{"formula": "Ir₄YSc", "sg": "F-43m, #216", "xc": "PET-MAD-S 1.6 (machine-learned potential)", "E_f [eV atom⁻¹]": -0.85}
{"formula": "MgAg2GeSe4", "sg": "I-42m", "xc": "rSCAN", "remark": "doubtful: it includes the strain energy of another functional's geometry", "E_f [eV atom⁻¹]": -0.53}
{"formula": "Cu₂Mg₃Sc₂", "sg": "Cmmm, #65", "xc": "DFT-r2SCAN", "E_f [eV atom⁻¹]": -0.15}
{"formula": "FeAu9Zn2", "sg": "P4/mmm", "xc": "DFT-r2SCAN", "remark": "doubtful: it includes the strain energy of another functional's geometry", "E_f [eV atom⁻¹]": -0.04}
{"formula": "Eu₂SiO₇C", "sg": "P-1, #2", "xc": "DFT-r2SCAN", "E_f [eV atom⁻¹]": -2.78}
{"formula": "InBi₃Te₆", "sg": "R3m, #160", "xc": "r2SCAN+rVV10", "E_f [eV atom⁻¹]": -0.29}
{"formula": "TiSi₃C₄", "sg": "R3m, #160", "xc": "rev-vdW-DF2", "remark": "doubtful: it includes the strain energy of another functional's geometry", "E_f [eV atom⁻¹]": -0.24}
{"formula": "CuScSe2", "sg": "C2/m", "xc": "DFT-r2SCAN", "E_f [eV atom⁻¹]": -1.26}